DFT results

According to r2SCAN+rVV10, Br$_{6}$NaTa (R$\bar{3}$) has an E_above_hull of 23 meV atom⁻¹, a cohesive energy per atom of 3.51 eV atom⁻¹, a crystal density of 4.76 g/cm3 and a formation energy per atom including spin-orbit coupling of -1.212 eV atom⁻¹.
At the r2SCAN meta-GGA level, AlB$_{2}$H$_{7}$O$_{13}$P$_{2}$ (C2/c) shows an E_above_hull of 7 meV atom⁻¹, a cohesive energy per atom of 5.02 eV atom⁻¹ and a crystal density of 2.48 g/cm3.